DFT results

| Compound | Symmetry | Method | Remark | Result |
|---|---|---|---|---|
| tetragonal Mn2 Mo1 | I4/mmm | PBEsol | - | conventional cell volume (Z = 2) 74.12 Å³; volume per atom 12.35 Å³ |
| triclinic C6 Ge2 Si3 Sn1 | P1 | SevenNet-l3i5 (machine-learned potential) | - | cell volume V 148.9 Å³; number of atoms in the cell 12 |
| orthorhombic gallium phosphide | Cmc21 | GFN1-xTB (tight binding) | - | unit cell volume (8 atoms) 180.2 Å³; volume per atom 22.53 Å³ |
| monoclinic Bi4 Cr1 S7 | C2/m | r²SCAN | - | unit-cell volume (Z = 2) 589.0 Å³; volume per atom 24.54 Å³ |
| C16H19BrN2O | P-1 | r2SCAN+rVV10 | - | unit cell volume (Z = 2) 680.9 Å³ |
| monoclinic Ga1 N8 Sc3 Y4 | P2/m | PET-OMat-S (machine-learned potential) | - | cell volume (16 atoms) 207.3 Å³ |
| triclinic C13H16Ru | P-1 | rev-vdW-DF2 | doubtful: the cell isn't fully relaxed | cell volume 504.8 Å³; number of atoms in the cell 60 |
| Ni9N | P4/mmm | r²SCAN | - | volume of the unit cell (40 atoms) 412.8 Å³ |
| ilmenite-type zinc metagermanate | - | PBEsol | - | volume of the unit cell (hexagonal axes) 298.2 Å³; number of atoms in the cell 30 |
| rhombohedral Ge1 Si7 | R3m | PBEsol | - | volume of the conventional unit cell (hexagonal axes, 24 atoms) 487.8 Å³; volume per atom 20.32 Å³ |
| cubic Li1 Ni1 | Pm-3m | SevenNet-l3i5 (machine-learned potential) | - | volume of the conventional unit cell (Z = 1) 21.49 Å³ |
| orthorhombic As1 O4 Ta1 | Pnc2 | r²SCAN | - | cell volume (12 atoms) 152.8 Å³ |